DFT-r2SCAN predicts that Pd3Au2Zn (Cmmm) has a bulk modulus K of 162 GPa.
r²SCAN+rVV10 gives amorphous C57N19Si16B8 at 2.788 g/cm³ (remark: a learned potential made the glass; the alloy has partly unmixed) a harmonic phonon specific heat at 500 K of 1.14 kJ/(kg K) and a harmonic phonon specific heat at 600 K of 1.26 kJ/(kg K).
r²SCAN+rVV10 predicts that Ba₂FeSbS₅ (Pnma) has a principal EFG component V_zz at the Sb site of -21.6 ×10²¹ V/m², an electric field gradient asymmetry η at the antimony nucleus of 0.35, a size of the Sb NMR quadrupolar coupling C_Q of 283 MHz and a highest NQR transition frequency for Sb of 83.1 MHz.
DFT-r2SCAN predicts that Sc4GeTeSe2 (P2/m) has a principal EFG component V_zz at the Ge site of -0.63 ×10²¹ V/m², an electric field gradient asymmetry η at the germanium nucleus of 0.59, a size of the Ge NMR quadrupolar coupling C_Q of 2.99 MHz, a highest NQR transition frequency for Ge of 0.484 MHz, a principal EFG component V_zz at the Te site of 2.88 ×10²¹ V/m² and an electric field gradient asymmetry η at the tellurium nucleus of 0.37.
r²SCAN with HSE06 band edges gives a zinc interstitial in Y₂ZnO₄ (C2/m) (growth conditions giving the lowest defect formation energy) (remark: further charges may be stable) a defect formation energy with E_F halfway between the VBM and CBM of 0.90 eV.
SCAN+rVV10 predicts that Ta₃Zr₂Fe₂ (C2/m) (-1.2% equibiaxial strain in (001)) has a mean density of states in a window of roughly ±0.2 eV centred on E_F of 0.775 states/eV per atom.
DFT-r2SCAN gives EuCdPb (P6₃mc) a Bader volume averaged over Eu sites of 22.9 Å^3, a Bader volume averaged over Cd sites of 27.1 Å^3 and a Bader volume averaged over Pb sites of 37.1 Å^3.
DFT-r2SCAN gives LaZrCo (P4/nmm) a net magnetic moment μ of 0.0 μB/atom.
DFT-r2SCAN gives Nb2VIn (P4/mmm) a real permittivity ε′ at 633 nm of 6.6 and an imaginary part of the dielectric function at 633 nm of 29.
DFT-r2SCAN gives Sm₂Mo₂C₃ (C2/m) a Drude plasma energy ħΩ_p of 2.51 eV, an rms Fermi velocity ⟨v_F²⟩^(1/2) of 2.96 ×10⁵ m/s, a ρλ of 25.2 ×10⁻¹⁶ Ω m², a plasma frequency along the direction where it is lowest of 2.22 eV, a largest intraband plasma frequency of 2.67 eV and a figure of merit ρλ along the optimal transport axis of 22.6 ×10⁻¹⁶ Ω m².
r²SCAN+rVV10 gives Rb₄Au₂BiSb (Amm2) an effective electron mass in the a direction of 0.29 m₀, a m_e* along b of 0.54 m₀ and an electron effective mass along c of 0.73 m₀.
r²SCAN with HSE06 band edges predicts that a magnesium interstitial in columbite-type magnesium niobate has an unpaired electron count at charge +2 of 0.00, an unpaired electron count at charge +1 of 1 and an unpaired electron count at charge 0 of 0.00.